Compound & Space group & Theory & Remark & Electron band mass [m0] \\
\hline
SrB₂Se₆ & Cmc2₁ & r²SCAN+rVV10 & - & 1.00 \\
BaLaZnNbO₆ & P1 & DFT (r2SCAN) & doubtful & 2.17 \\
CdZn₂S₂Te & Imm2 & DFT-PBEsol & - & 0.11 \\
LiBiSe2 & R-3m & HSE06 with spin-orbit coupling where it matters, over all directions & - & 0.24 \\
Ca₂SCl₂ & P3̄m1 & r²SCAN+D3(BJ) & - & 0.66 \\
Na₂ThBr₂I₄ & C2/m & DFT-PBEsol & doubtful & 1.82 \\
SrPbN₂ & I4̄2d & GLLB-SC & - & 0.30 \\
SrMnF₆ & P3̄1c & r²SCAN+U & - & 38.00 \\